DFT results

r²SCAN gives titanium carbide (Ti₈C₅) (R-3m) a bulk modulus B0 of 180 GPa. r2SCAN+rVV10 predicts that Cs2SbBr5 (I4mm) has a bulk modulus B0 of 12 GPa. r²SCAN predicts that magnesium gallium tin nitride (MgGa₂SnN₄) (Pmn2₁) has a bulk modulus B0 of 162 GPa. r2SCAN+U gives SrCaNiP₂O₈ (P-1) a bulk modulus B0 of 86 GPa.